Simulation summary

Compound  Space group  Case  Method  Result
ScTaC2  R-3m  -  DFT (PBEsol)  basal-plane ρλ 23.79 10⁻¹⁶ Ω m²; bulk resistivity × MFP, c direction 25.39 10⁻¹⁶ Ω m²; ν (Hill average) 0.203; polycrystalline longitudinal sound velocity 7.361 km s⁻¹; transverse elastic wave velocity in the polycrystal 4.492 km s⁻¹; θD from the mean sound velocity 655.6 K
Ga2Au2Ba  I4/mmm  -  DFT (PBEsol)  basal-plane ρλ 9.253 10⁻¹⁶ Ω m²; bulk resistivity × MFP, c direction 26.99 10⁻¹⁶ Ω m²; ν (Hill average) 0.375; polycrystalline longitudinal sound velocity 3.127 km s⁻¹; transverse elastic wave velocity in the polycrystal 1.397 km s⁻¹; θD from the mean sound velocity 166.4 K
VNb2C2  R-3m  -  DFT (PBEsol)  basal-plane ρλ 13.15 10⁻¹⁶ Ω m²; bulk resistivity × MFP, c direction 11.15 10⁻¹⁶ Ω m²; ν (Hill average) 0.265; polycrystalline longitudinal sound velocity 7.710 km s⁻¹; transverse elastic wave velocity in the polycrystal 4.363 km s⁻¹; θD from the mean sound velocity 635.2 K
AgRuZrMg  P4mm  lattice parameters set to MgZrRuRh values  r2SCAN meta-GGA  basal-plane ρλ 15.56 10⁻¹⁶ Ω m²; bulk resistivity × MFP, c direction 10.07 10⁻¹⁶ Ω m²
In2RhZn  P4/mmm  -  r2SCAN meta-GGA  basal-plane ρλ 12.09 10⁻¹⁶ Ω m²; bulk resistivity × MFP, c direction 16.86 10⁻¹⁶ Ω m²
Au2RuTi  P4/mmm  -  DFT (PBEsol)  basal-plane ρλ 53.45 10⁻¹⁶ Ω m²; bulk resistivity × MFP, c direction 30.99 10⁻¹⁶ Ω m²
InPd2W  P4/mmm  -  DFT (PBEsol)  basal-plane ρλ 9.526 10⁻¹⁶ Ω m²; bulk resistivity × MFP, c direction 10.39 10⁻¹⁶ Ω m²; ν (Hill average) 0.335; polycrystalline longitudinal sound velocity 4.605 km s⁻¹; transverse elastic wave velocity in the polycrystal 2.296 km s⁻¹; θD from the mean sound velocity 304.9 K
Al2CuRhTi2  P-6m2  -  DFT (PBEsol)  basal-plane ρλ 23.24 10⁻¹⁶ Ω m²; bulk resistivity × MFP, c direction 5.185 10⁻¹⁶ Ω m²; ν (Hill average) 0.356; polycrystalline longitudinal sound velocity 5.881 km s⁻¹; transverse elastic wave velocity in the polycrystal 2.782 km s⁻¹; θD from the mean sound velocity 383.5 K
Hf2MgC  R3m  -  r2SCAN meta-GGA  basal-plane ρλ 12.48 10⁻¹⁶ Ω m²; bulk resistivity × MFP, c direction 29.76 10⁻¹⁶ Ω m²